Simulation summary

AlN (aluminum nitride) by DFT-PBEsol → lowest optical phonon at the zone centre (negative if imaginary) 233.3 cm⁻¹, mean lattice thermal conductivity at 300 K 305.1 W/(m K), lattice thermal conductivity across the c axis at 300 K 314.8 W/(m K), lattice thermal conductivity along the c axis at 300 K 285.8 W/(m K), mean lattice thermal conductivity at 300 K with a single isotope of each element 305.5 W/(m K); vs experimental value: thermal conductivity 170 W/(m K) (manufacturer's data), thermal conductivity 180 W/(m K) (ceramic, sintered), thermal conductivity 285 W/(m K) (300 K)
YbFeRuP2 [I-4m2] by DFT (r2SCAN) → largest atomic moment 1.04 μB, magnetisation 0.00 T, size of the spin polarisation at Fermi level 0.0 %, lead of parallel spins over the best other order -5 meV per magnetic atom
hexagonal NiAl (nickel monoaluminide) [No. 187], with the lattice vectors of TiAl by DFT (r2SCAN) → computed band gap 0.00 eV; vs experimental value: unstrained NiAl (CsCl structure, Pm-3m): band gap 0 eV (metallic, no gap)
Cu2N2ICl [Pmn21] by DD-r²SCANH with spin-orbit coupling → computed band gap 3.47 eV
wurtzite Si0.5Ge0.5 [No. 186], (0001) plane strained biaxially by +3%, remaining dimensions unchanged by DFT-PBEsol → lowest optical phonon at the zone centre (negative if imaginary) 66.76 cm⁻¹
tetragonal As2BKLi2 [No. 139] by r²SCAN+rVV10 (remark: without LO-TO splitting) → highest zone-center phonon 1030 cm⁻¹
orthorhombic CdLi4Sb2 [No. 31] by r²SCAN+rVV10 → density 4.47 g/cm³, cohesive energy 2.53 eV/atom
hexagonal As3BaTc3 [No. 176] by r²SCAN+rVV10 → formation energy -0.64 eV per atom